DFT results

O₁₄P₄Rh₂Sr (No. 2)
functional: r2SCAN with spin–orbit coupling
electrical conductivity per relaxation time σ/τ of the undoped material at 900 K: 0.00014 ×10¹⁸ per Ω m s

SnI₂ (tin(II) iodide) (No. 12), (001) slab, terminated by a half-occupied layer of Sn over I
functional: r2SCAN+rVV10
surface energy γ: 0.2 J/m²

Ba3Mg2Au4In2 (P-3m1)
functional: DFT (r2SCAN)
⟨q_Bader⟩(Ba): 1.27 e
⟨q_Bader⟩(Mg): 1.36 e
⟨q_Bader⟩(Au): -1.62 e
⟨q_Bader⟩(In): -0.04 e

Ac6MoO12 (R-3)
functional: DFT (r2SCAN)
effective mass of conduction electrons within the a–b plane: 11 m_0
electron mass parallel to the c-axis: 6.6 m_0

Al₂BiSe₄ (No. 126), interstitial H atom
functional: r2SCAN+rVV10 with HSE06 band edges
ZPL position for hole capture by a center of charge -1: 1.76 eV
relaxation energy for hole capture in charge state -1: 1.14 eV
peak emission energy Eem for hole capture at charge -1 (if radiative): 0.63 eV
emission FWHM at 300 K for hole capture in charge state -1: 0.60 eV

EuO₆RhSr₃ (No. 167)
functional: DFT (r2SCAN)
K/μ: 1.83
longitudinal wave speed cL: 5.56 km s⁻¹
S-wave velocity VS: 3.13 km s⁻¹
vm: 3.48 km s⁻¹
T_Debye: 426 K
minimum lattice thermal conductivity κ_min: 1.1 W/(m·K)

NbNiCu (Imm2)
functional: DFT (r2SCAN)
interband ε2 averaged over 800–2500 nm: 32

BaZnS2 (Pnma), (101) surface, ending in Zn over Ba
functional: r2SCAN+rVV10
displacement of surface zinc atoms away from the middle of the slab: -0.48 Å

Al₄C₄Si (No. 186), interstitial H atom, at the chemical potential limit most favorable to the defect
functional: r2SCAN with HSE06 band edges
formation energy at the VBM for charge state +1: 0.27 eV
formation energy at the VBM for charge state -1: 2.75 eV

junction between KₓNa₁₋ₓTaO₃ (x = 0.5) and SrSnO₃, pseudomorphic on LaScO₃(001)
functional: a dielectric-dependent hybrid with spin–orbit coupling
valence band offset ΔEv (positive if lower in SrSnO₃): 0.536 eV
theoretical band gap of K₀.₅Na₀.₅TaO₃: 3.72 eV
theoretical band gap of SrSnO₃: 4.25 eV

GaGe₂Sb (No. 122)
functional: hybrid DFT (HSE06)
theoretical energy band gap: 0.4 eV

K4AmO4 (C2/m)
functional: r2SCAN shifted to the HSE06 gap
theoretical absorption onset energy minus bandgap: 0.00 eV
α at 589 nm (direct transitions only): 1.5 per μm
photovoltaic efficiency limit of a 0.5 μm film from direct optical transitions: 30.0 %

ordered La₃As₁.₅P₀.₅ (No. 8), +1.5% axial strain along [100] at fixed cross-section
functional: SevenNet-0 (machine-learned potential)
min. optical phonon freq. at Γ (imag. as negative): 51.30 cm-1

monoclinic Cu₂S₃Si
functional: HSE06 with spin–orbit coupling
Seebeck coefficient α at 900 K without doping: -273 μV K⁻¹

hexagonal lanthanum oxide (No. 164), Sr at the La position neighboring an interstitial H atom
functional: DFT (r2SCAN)
(0/−2) charge transition level above the VBM: 2.73 eV

GeNiSiZr₂ (No. 12)
functional: DFT (r2SCAN)
principal component of the electric field gradient at the nickel site: 2.20 ×10²¹ V/m²
quadrupole asymmetry parameter for nickel: 0.46
absolute value of the nuclear quadrupole coupling constant of nickel: 8.61 MHz
highest Ni NQR frequency: 4.45 MHz
principal component of the electric field gradient at the germanium site: 8.37 ×10²¹ V/m²
quadrupole asymmetry parameter for germanium: 0.29